formula, symmetry, theory, cell volume (16 atoms) [Å³]
In₂AgNaTe₄, I4̄2m, PET-OMat-S (machine-learned potential), 593.7